First-principles data

With PBE0, we obtain for hexagonal Rh₃Th₇ (P6₃mc) a net moment per formula unit of 0.00 μB.

With r2SCAN+rVV10, we obtain for trigonal ITe₂V₂ (P3m1) (remark: the magnetic order is undecided) a magnetic moment of 5.0 μB/formula unit.

With PBE+U, we obtain for trigonal Ag₂FMnO₂ (P3̄m1) (remark: another spin order may be lower) a total magnetic moment of 3.95 μB/formula unit.

With DFT (r2SCAN), we obtain for trigonal Al₁₂C₁₂HfZr₂ (P3̄1m) a total magnetization of 0.00 μB per formula unit.

With r2SCAN+D3(BJ), we obtain for tetragonal EuOI (europium(III) oxyiodide) (P4/nmm) a M_tot per f.u. of 6.00 μB.

Calculations on trigonal NiPd (P3̄m1) with TPSS (remark: another spin order may be lower) yield a total magnetization of 1.0 μB per formula unit.

Calculations on tetragonal CuGe₂MnSr (P4₂/mmc) with DFT (r2SCAN) yield a magnetic moment of 0.00 μB per formula unit.

With DFT (PBE), we obtain for orthorhombic AlCoCu (Imma) (remark: another spin order may be lower) a net magnetic moment of 0.91 μB per formula unit.